DFT results

When CaLa2In (P4/mmm) is calculated with GGA-PBEsol (remark: doubtful: the cell is unstable against strain in DFT), the c$_{11}$ is 22.84 GPa, the c$_{12}$ is 65.53 GPa, the c$_{13}$ is 26.47 GPa, the c$_{33}$ is 40.07 GPa and the c$_{44}$ is 25.80 GPa.
We ran PET-MAD-S 1.6 (machine-learned potential) on SrMg2As2 (I4/mmm) and found that its c$_{11}$ is 109.3 GPa, its c$_{12}$ is 13.49 GPa, its c$_{13}$ is 17.77 GPa, its c$_{33}$ is 87.79 GPa and its c$_{44}$ is -1.47 GPa.
We ran revPBE on magnesium indium sulfide (Imma) (remark: in the model cell's axes, which needn't be the real crystal's) and found that its c$_{11}$ is 108 GPa, its c$_{12}$ is 28.6 GPa, its c$_{13}$ is 51.9 GPa, its c$_{33}$ is 80.6 GPa, its c$_{44}$ is 36.4 GPa and its c$_{66}$ is 14.2 GPa.